{"formula": "U2ScSb3As2", "sg": "No. 139", "xc": "r2SCAN+rVV10", "total spin moment per formula unit [μB]": 0.00}
{"formula": "perovskite RbMnF3", "sg": "Pm-3m", "xc": "HSEsol", "total spin moment per formula unit [μB]": 0.00}
{"formula": "TiCoIrPt", "sg": "No. 47", "xc": "r²SCAN", "total spin moment per formula unit [μB]": 0.00}
{"formula": "ScV5O14", "sg": "No. 85", "xc": "r2SCAN+U", "total spin moment per formula unit [μB]": 0.00}
{"formula": "Sr2CuTeO6", "sg": "I4/m", "xc": "r2SCAN+rVV10", "remark": "the magnetic order is undecided", "total spin moment per formula unit [μB]": 1.0}
{"formula": "Eu2Os2B2C", "sg": "C2/m", "xc": "r²SCAN", "total spin moment per formula unit [μB]": 0.00}
{"formula": "BaLaCuS3", "sg": "No. 63", "xc": "r²SCAN", "total spin moment per formula unit [μB]": 0.00}
{"formula": "Bi3FeO7", "sg": "No. 20", "xc": "r²SCAN", "total spin moment per formula unit [μB]": 0.00}
{"formula": "Fe2Ga8AlIn", "sg": "No. 87", "xc": "vdW-DF2", "remark": "another spin order may be lower", "total spin moment per formula unit [μB]": 3.21}
{"formula": "Nd2SmTaN4", "sg": "No. 15", "xc": "PBEsol", "remark": "4f moments left out", "total spin moment per formula unit [μB]": 0.00}
{"formula": "TlBi2F7", "sg": "No. 8", "xc": "r²SCAN", "total spin moment per formula unit [μB]": 0.00}
{"formula": "Cu6InGe", "sg": "Pmm2", "xc": "r²SCAN", "total spin moment per formula unit [μB]": 0.00}
{"formula": "YTiTa2O8", "sg": "P2", "xc": "r2SCAN+rVV10", "remark": "another spin order may be lower", "total spin moment per formula unit [μB]": 1.00}
{"formula": "KCuAl2Se4", "sg": "Ama2", "xc": "r2SCAN+rVV10", "total spin moment per formula unit [μB]": 0.00}
{"formula": "CoNiIn2", "sg": "No. 123", "xc": "HSE06", "remark": "doubtful: the cell isn't fully relaxed; another spin order may be lower", "total spin moment per formula unit [μB]": 1.85}
{"formula": "Ti2FeNi9", "sg": "No. 123", "xc": "HISS", "total spin moment per formula unit [μB]": 5.96}